First-principles data

Calculations on Co2MgB2 (space group I4/mmm) with phonons alone in r²SCAN, at 300 K yield an electron mean free path λ at 300 K (r2SCAN) of 21.7 nm. With phonons alone in r²SCAN, at 300 K, we obtain for Ni6SiSb (space group P4/mmm) an electron mean free path λ at 300 K (r2SCAN) of 8.4 nm. With phonons alone in r²SCAN, at 300 K, we obtain for Tc2WTi (space group Fm-3m) an electron mean free path λ at 300 K (r2SCAN) of 31.7 nm. Calculations on Zn2Mg2Sr (space group I4/mmm) with phonons alone in r²SCAN, at 300 K yield an electron mean free path λ at 300 K (r2SCAN) of 10.0 nm. With phonons alone in r²SCAN, at 300 K, we obtain for Al2CuTi (space group P4/mmm) an electron mean free path λ at 300 K (r2SCAN) of 13.2 nm. Calculations on CaIrH3 (space group Pm-3m) with phonons alone in r²SCAN, at 300 K yield an electron mean free path λ at 300 K (r2SCAN) of 52.1 nm. With phonons alone in r²SCAN, at 300 K, we obtain for InCuLa (space group P-62m) an electron mean free path λ at 300 K (r2SCAN) of 4.2 nm. Calculations on RuRbAs (space group P4/nmm) with phonons alone in r²SCAN, at 300 K yield an electron mean free path λ at 300 K (r2SCAN) of 10.5 nm. With phonons alone in r²SCAN, at 300 K, we obtain for Pd2LaP2 (space group I4/mmm) an electron mean free path λ at 300 K (r2SCAN) of 6.6 nm. Calculations on BiTlPd2Rb2 (space group Pm) with phonons alone in r²SCAN, at 300 K yield an electron mean free path λ at 300 K (r2SCAN) of 7.9 nm. Calculations on YTiB4 (space group P6/mmm) with phonons alone in r²SCAN, at 300 K yield an electron mean free path λ at 300 K (r2SCAN) of 15.5 nm. With phonons alone in r²SCAN, at 300 K, we obtain for IrLi (space group R3m) an electron mean free path λ at 300 K (r2SCAN) of 8.6 nm. With phonons alone in r²SCAN, at 300 K, we obtain for NiCd4 (space group Im-3m) an electron mean free path λ at 300 K (r2SCAN) of 16.4 nm. Calculations on Be2Ru2NiGe (space group P-3m1) with phonons alone in r²SCAN, at 300 K yield an electron mean free path λ at 300 K (r2SCAN) of 9.7 nm. Calculations on Al3Be2CoTh3 (space group P-62m) with phonons alone in r²SCAN, at 300 K yield an electron mean free path λ at 300 K (r2SCAN) of 2.5 nm. Calculations on ordered Ga0.75Al0.25 (space group Cm) with phonons alone in r²SCAN, at 300 K yield an electron mean free path λ at 300 K (r2SCAN) of 17.5 nm.